Simulation summary

- FeNiB2 in I-4m2: LDA (remark: another spin order may be lower) total magnetic moment 0.90 μB/formula unit
- Cs3AgCl4 in C2: r2SCAN+rVV10 net magnetic moment 0.00 μB/formula unit
- Sm3AlO6 in Cmc2_1: r2SCAN (remark: 4f moments left out) magnetic moment 0.00 μB per formula unit
- Y5Sn3 in P6_3/mcm: r2SCAN0 total spin moment 0.00 μB per formula unit
- Cd4ZnS5 in P3m1: r2SCAN+rVV10 magnetic moment 0.00 μB per formula unit
- NaCaCuSiC6 in P3m1: r2SCAN total magnetic moment 0.00 μB/formula unit
- Ni3O in P6_322: PBE (remark: another spin order may be lower) total spin moment 2.50 μB/formula unit
- Ba3Au4Sn4 in Immm: PBEsol total spin moment 0.00 μB/formula unit
- TiMo2N3 in P-3m1: PBE M_tot 0.00 μB per formula unit
- Cs2CaTe2 in P-3m1: r2SCAN+rVV10 net moment 0.00 μB/formula unit
- MgPtIn in P-62m: r2SCAN net magnetic moment 0.00 μB/formula unit
- beta-Ge3N4: r2SCAN net magnetic moment 0.00 μB/formula unit
- antiperovskite La3SnC: r2SCAN+rVV10 net moment per formula unit 0.00 μB
- CsScSe2 in R-3m: r2SCAN+rVV10 net moment per formula unit 0.00 μB
- Rb2MgGeCl6 in R-3: r2SCAN+rVV10 magnetic moment per formula unit 0.00 μB
- KYbW2O8 in C2/c: vdW-DF3-opt2 net magnetic moment 1.00 μB/formula unit
- Sc8Zr4In in C2/m: r2SCAN net magnetic moment 0.72 μB/formula unit
- LuNi4In in F-43m: r2SCAN total spin moment per formula unit 0.00 μB
- Mn15Si26 in I-42d: PBEsol total magnetic moment 0.00 μB per formula unit
- YCoGa3Ge in I4mm: r2SCAN magnetic moment per formula unit 0.00 μB
- SrRuIrO6 in P312: PBEsol (remark: other calculations of this phase find no net moment) total spin moment 0.98 μB per formula unit
- GdYIn2Al4 in P4/mmm: HSE12s (remark: another spin order may be lower) net magnetic moment 7.03 μB per formula unit
- CrCo2Ir in Cmcm: r2SCAN magnetic moment 0.97 μB/formula unit
- Rb3FeV2O8 in P-3m1: r2SCAN (remark: another spin order may be lower) magnetic moment per formula unit 5.00 μB